Calculated properties

wurtzite CdS (space group P63mc) | MACE-MPA-0 (machine-learned potential) | volume of the unit cell: 105.3 Å³ | number of atoms in the cell: 4 | volume per atom: 26.32 Å³
LaAu$_{2}$InO$_{4}$ (space group P-3m1) | r2SCAN+D3(BJ)-ATM | volume of the unit cell: 136.7 Å³ | number of atoms in the cell: 8
K$_{4}$GaI$_{5}$ (space group I4) | DFT (PBEsol) | volume of the unit cell (Z = 2): 823.8 Å³
Ag$_{7}$Cu (space group Fm-3m) | rev-vdW-DF2 | volume of the unit cell: 530.7 Å³ | number of atoms in the cell: 32
TiNi$_{6}$In (space group P4/mmm) | DFT-LDA | volume of the unit cell: 91.97 Å³ | number of atoms in the cell: 8
NaLi3CrSbO6 (space group C2) | r2SCAN+U | volume of the unit cell (Z = 2): 234.5 Å³
RhIrO$_{4}$ (space group Cmmm) | DFT (PBE) | volume of the unit cell (12 atoms): 129.9 Å³ | volume per atom: 10.82 Å³
LiMgPt2Ru3IrO16 (space group Imm2) | r2SCAN meta-GGA | volume of the unit cell: 505.4 Å³ | number of atoms in the cell: 48 | volume per atom: 10.53 Å³
CuCdInS$_{3}$ (space group Cm) | SOGGA | volume of the unit cell: 261.7 Å³ | number of formula units Z: 2 | volume per atom: 21.81 Å³
Ir2Sb (space group Fm-3m) | DFT (PBEsol) | volume of the unit cell (Z = 4): 216.1 Å³
SrCa$_{2}$Ni$_{9}$ (space group R-3m) | DFT (PBEsol) | volume of the unit cell (hexagonal axes): 511.6 Å³ | number of formula units Z: 3
Sr$_{2}$CuO$_{2}$Cl$_{2}$ (space group I4/mmm) | r2SCAN+rVV10 | volume of the unit cell: 242.5 Å³ | number of atoms in the cell: 14
ilmenite NaBiO$_{3}$ (space group R-3) | HSE06 hybrid DFT | volume of the unit cell (hexagonal axes): 431.1 Å³ | number of atoms in the cell: 30 | volume per atom: 14.37 Å³
AgGaTe2 (space group I-42d) | DFT (PBEsol) | volume of the unit cell (Z = 4): 477.2 Å³
Sn$_{3}$Sb$_{2}$ (space group Pn-3m) | PET-OMat-S (machine-learned potential) | volume of the unit cell: 362.7 Å³ | number of formula units Z: 2
Fr$_{2}$Zn$_{3}$S$_{4}$ (space group Ibam) | HSE06 hybrid DFT | volume of the unit cell (36 atoms): 971.3 Å³